r2SCAN0 run on Ba3Ho2P4S16 (Pbcn, No. 60) finished: unit-cell volume (Z = 4) = 2513 Å³
SevenNet-0 (machine-learned potential) run on Li2GaBC2 (P-6m2) finished: volume of the unit cell (Z = 1) = 58.17 Å³
MACE-MPA-0 (machine-learned potential) run on Cs3K2LiBi2 (R-3m, No. 166) finished: unit-cell volume (hexagonal axes) = 1066 Å³, number of formula units Z = 3
r²SCAN run on Ag3NbS4 (P-43m) finished: cell volume V (Z = 1) = 220.8 Å³
GGA-PBEsol run on AlO (I4/mmm) finished: cell volume V (8 atoms) = 102.8 Å³, volume per atom = 12.85 Å³
r2SCAN+U+rVV10 run on K3Fe4Cl12 (P1, No. 1) finished: conventional cell volume = 450.3 Å³, number of atoms in the cell = 19, volume per atom = 23.70 Å³
r2SCAN+rVV10 run on Nb6Hg2Ga2C3 (P-3m1, No. 164) finished: conventional cell volume = 198.5 Å³, number of formula units Z = 1
r2SCAN+U+rVV10 run on CoAs2O6 (P-31m) finished: unit cell volume (Z = 1) = 88.47 Å³, volume per atom = 9.830 Å³
GGA-PBE run on YV6Sn6 (P6/mmm, No. 191) finished: unit cell volume (13 atoms) = 243.2 Å³, volume per atom = 18.71 Å³
SCAN run on Ti2Sb (P63/mmc, No. 194) finished: volume of the unit cell (Z = 2) = 107.6 Å³, volume per atom = 17.94 Å³
r²SCAN run on AlSbO4 (Cmcm, No. 63) finished: cell volume V (24 atoms) = 277.0 Å³
PBE+D3 run on α-CsCl finished: unit cell volume (Z = 1) = 73.83 Å³
PBE0 run on Au3PSe4 (Pmn21) finished: cell volume V = 410.8 Å³, number of atoms in the cell = 16
CHGNet 0.3.0+D3(BJ) (machine-learned potential) run on RbKZnSn (P21/m, No. 11) (remark: doubtful: it relaxed to a cell whose proportions differ from the given one's by over 8%) finished: volume of the conventional unit cell (8 atoms) = 279.7 Å³, volume per atom = 34.96 Å³
LDA run on ZrTiO4 (Pmmn, No. 59) finished: unit cell volume (12 atoms) = 121.2 Å³
r2SCAN+rVV10 run on YAc3Te6 (P21/m, No. 11) finished: volume of the conventional unit cell (20 atoms) = 713.6 Å³